DFT results

Ge2P2S6 in P21/c (at 300 K) was studied in DFT-r2SCAN, where its cubic-to-harmonic force ratio in percent at classical thermal displacements equals 17, its 100 × τ_4ph⁻¹/τ_total⁻¹ for heat-carrying modes equals 10 and its percentage contribution of tunneling to thermal conductivity equals 10.
Within DFT-r2SCAN, Sc2GeO5 in No. 15 (absolute temperature 600 K) is found to have a cubic-to-harmonic force ratio in percent at classical thermal displacements of 21, a 100 × τ_4ph⁻¹/τ_total⁻¹ for heat-carrying modes of 6 and a percentage contribution of tunneling to thermal conductivity of 22.
Within r²SCAN+rVV10, Ba3In2P4 in No. 15 (absolute temperature 600 K) is found to have a cubic-to-harmonic force ratio in percent at classical thermal displacements of 29, a 100 × τ_4ph⁻¹/τ_total⁻¹ for heat-carrying modes of 17 and a percentage contribution of tunneling to thermal conductivity of 20.
ZnMnO2 in I-42d (at 300 K) was studied in r²SCAN+U, where its cubic-to-harmonic force ratio in percent at classical thermal displacements equals 24, its 100 × τ_4ph⁻¹/τ_total⁻¹ for heat-carrying modes equals 18 and its percentage contribution of tunneling to thermal conductivity equals 2.
BaV4O9 in P2/c (at 600 K) was studied in r²SCAN+U, where its cubic-to-harmonic force ratio in percent at classical thermal displacements equals 23, its 100 × τ_4ph⁻¹/τ_total⁻¹ for heat-carrying modes equals 14 and its percentage contribution of tunneling to thermal conductivity equals 29.
Within DFT-r2SCAN, Tl2Ag2US4 in No. 12 (absolute temperature 300 K) is found to have a cubic-to-harmonic force ratio in percent at classical thermal displacements of 24, a 100 × τ_4ph⁻¹/τ_total⁻¹ for heat-carrying modes of 24 and a percentage contribution of tunneling to thermal conductivity of 30.
Within DFT-r2SCAN, spinel AgInCr4S8 (absolute temperature 300 K) is found to have a cubic-to-harmonic force ratio in percent at classical thermal displacements of 16, a 100 × τ_4ph⁻¹/τ_total⁻¹ for heat-carrying modes of 7 and a percentage contribution of tunneling to thermal conductivity of 3.
Within DFT-r2SCAN, melilite-type Er2Be2GeO7 (absolute temperature 600 K) is found to have a cubic-to-harmonic force ratio in percent at classical thermal displacements of 21, a 100 × τ_4ph⁻¹/τ_total⁻¹ for heat-carrying modes of 16 and a percentage contribution of tunneling to thermal conductivity of 28.
Within DFT-r2SCAN, CeHf3O8 in No. 1 (absolute temperature 600 K) is found to have a cubic-to-harmonic force ratio in percent at classical thermal displacements of 18, a 100 × τ_4ph⁻¹/τ_total⁻¹ for heat-carrying modes of 10 and a percentage contribution of tunneling to thermal conductivity of 27.
Within DFT-r2SCAN, CaCu3Ti4O12 in No. 204 (absolute temperature 600 K) is found to have a cubic-to-harmonic force ratio in percent at classical thermal displacements of 21.
Within DFT-r2SCAN, Tl2Au4S3 in No. 59 (absolute temperature 300 K) is found to have a cubic-to-harmonic force ratio in percent at classical thermal displacements of 23, a 100 × τ_4ph⁻¹/τ_total⁻¹ for heat-carrying modes of 23 and a percentage contribution of tunneling to thermal conductivity of 24.
Within DFT-r2SCAN, K3Cr11S18 in No. 12 (absolute temperature 300 K) is found to have a cubic-to-harmonic force ratio in percent at classical thermal displacements of 16, a 100 × τ_4ph⁻¹/τ_total⁻¹ for heat-carrying modes of 13 and a percentage contribution of tunneling to thermal conductivity of 6.
Sr2Ga2S5 in No. 61 (absolute temperature 600 K) was studied in DFT-r2SCAN, where its cubic-to-harmonic force ratio in percent at classical thermal displacements equals 26, its 100 × τ_4ph⁻¹/τ_total⁻¹ for heat-carrying modes equals 10 and its percentage contribution of tunneling to thermal conductivity equals 36.
IrSiS in P21/c (at 300 K) was studied in DFT-r2SCAN, where its cubic-to-harmonic force ratio in percent at classical thermal displacements equals 12, its 100 × τ_4ph⁻¹/τ_total⁻¹ for heat-carrying modes equals 2 and its percentage contribution of tunneling to thermal conductivity equals 0.00.
antifluorite K2O (absolute temperature 300 K) was studied in DFT-r2SCAN, where its cubic-to-harmonic force ratio in percent at classical thermal displacements equals 24, its 100 × τ_4ph⁻¹/τ_total⁻¹ for heat-carrying modes equals 15 and its percentage contribution of tunneling to thermal conductivity equals 7.
Within r²SCAN+rVV10, SrCa4Se5 in C2/m (at 300 K) is found to have a cubic-to-harmonic force ratio in percent at classical thermal displacements of 18, a 100 × τ_4ph⁻¹/τ_total⁻¹ for heat-carrying modes of 10 and a percentage contribution of tunneling to thermal conductivity of 3.